r2SCAN+rVV10 run on C2/m CuAl(001) on I4/mmm Ba2PbO4(001) finished: shortest interatomic distance across the interface = 1.73 Å, interface dipole = 1.78 eV
GGA-PBEsol run on tetragonal CoGa₄Mn₃ in No. 123, (110) biaxial strain, ε = +1% finished: (110) out-of-plane strain = -0.990 %
DFT-LDA run on tetragonal ordered Cd₀.₂Hg₀.₈Se in No. 82 finished: incompressibility = 70 GPa
r2SCAN+rVV10 run on monoclinic Cu₂Ge₃Te₄ in No. 12 finished: atomic volume = 24 Å3/atom